crystal & space group & functional & calculated E_g [eV] \\
\hline
RbCaMnI5 & C2/c & r2SCAN+U+rVV10 & 3.8 \\